Crystal & Symmetry & Case & Functional & ΔH$_f$ [eV per atom] \\
\hline
YTi$_x$V$_{1-x}$O$_3$ (x = 0.75) & Pnma & configurationally random alloy & r2SCAN+U & -3.52 \\
γ-PbGe$_4$O$_9$ & - & - & GGA-PBEsol & -1.64 \\
TaWMo4 & Cmmm & - & HSE & -0.11 \\
tetragonal TiNb$_4$Mo$_5$ intermetallic & P4/mmm & - & GGA-PBEsol & -0.11 \\